DFT results

* CeCdV2O8 in I-4m2: r²SCAN field gradient Vzz (Ce) 6.74 ×10²¹ V/m², field gradient's asymmetry (Ce) 0.00, field gradient Vzz (Cd) 5.69 ×10²¹ V/m², field gradient's asymmetry (Cd) 0.00